We ran N12 on PbRhF6 (R-3) (remark: doubtful: it includes the strain energy of another functional's geometry) and found that its E_f is -1.92 eV per atom.
When Zr4MoN4 (I4/m) is calculated with r2SCAN, the E_f is -1.58 eV per atom.
We ran r2SCAN on Ca2Pd3AlSi4 (P-4m2) and found that its E_f is -0.70 eV per atom.
When ordered In0.25Al0.125Ga0.625Sb0.25As0.75 (Fmm2) is calculated with r2SCAN, the E_f is -0.37 eV per atom.